Simulation summary

LiCl·H2O (space group No. 63), vacant H site (Va(H)), in the growth that favours it most; r²SCAN with HSE06 band edges; formation energy with Fermi level at valence band top (charge +1) 0.23 eV; formation energy with Fermi level at valence band top (charge 0) 1.92 eV; formation energy with Fermi level at valence band top (charge -1) 3.72 eV
Rb3TbEr2S6 (space group No. 12); HSE06 (remark: 4f levels left out); calculated band gap 3.21 eV